Computed values

orthorhombic Be2MoO4 in #62, temperature: 300 | DFT (r2SCAN) | proportion of heat-carrying phonon scattering due to four-phonon interactions in an r2SCAN BTE calculation at 300 K 6.8 % | phonon mean free path at 50% cumulative lattice thermal conductivity at 300 K (BTE, r2SCAN) 26.2 nm | κ_L(isotopically pure)/κ_L(natural) − 1 (r2SCAN, 300 K) 2.0 %
monoclinic MgMn4Be10As10 in #12, temperature: 300 | DFT (r2SCAN) | proportion of heat-carrying phonon scattering due to four-phonon interactions in an r2SCAN BTE calculation at 300 K 14.4 % | phonon mean free path at 50% cumulative lattice thermal conductivity at 300 K (BTE, r2SCAN) 17.9 nm